DFT results

## Ba2CuF6 in Cmce, neutral missing F atom (v(F)) (5-fold site), 36-site supercell
DFT (PBEsol) results
total magnetization of the cell: 3 Bohr magnetons
maximum site-projected spin moment: 0.606 Bohr magnetons

## Hf2S4Se2Ti, neutral missing S atom (v(S)) (next to 3 Hf) in a sheet, 27-site supercell
PBEsol+SOC results
total magnetization of the cell: 0.028 Bohr magnetons
maximum site-projected spin moment: 0.045 Bohr magnetons